Calculations on ZnWO₄ [P2/c] with r²SCAN yield a net moment of 0.00 μB/formula unit.
Calculations on Ba₂PuSbO₆ [I4/m] with r²SCAN yield a net moment of 5.0 μB/formula unit.
Calculations on Y₆In₃O₂ [I4/mmm] with r²SCAN yield a net moment of 0.00 μB/formula unit.
Calculations on Sr2LaRuO6 [P-1] with HLE17 (remark: doubtful: the run may have ended in a false, metastable or unconverged electronic or spin state; another spin order may be lower) yield a net moment of 1.37 μB/formula unit.